crystal & space group & theory & remark & total spin moment per formula unit [μB] \\
\hline
scandium telluride (ScTe) & Fm-3m & r2SCAN+rVV10 & - & 0.00 \\
cesium silver fluoride (Cs2AgF4) & Cmce & r²SCAN & the magnetic order is undecided & 1.00 \\
Si2O3ClF & P3 & r2SCAN+rVV10 & - & 0.00 \\
Co9Ge4B2 & I-42m & r²SCAN & - & 6.87 \\